Calculated properties

Calculations on InLi3O8V2 [P1] with DFT-r2SCAN yield a unit-cell volume of 558.2 Å³ and a number of formula units Z of 3.
With DFT-r2SCAN, we obtain for Ag2Bi [P6/mmm] a unit-cell volume of 66.79 Å³ and a number of atoms in the cell of 3.
With DFT-PBE, we obtain for Ge2SnTe3 [Cm] a unit-cell volume (12 atoms) of 356.6 Å³.
With PET-MAD-S 1.6 (machine-learned potential), we obtain for Cu3Zr [P63/mmc] a unit-cell volume (Z = 2) of 114.9 Å³.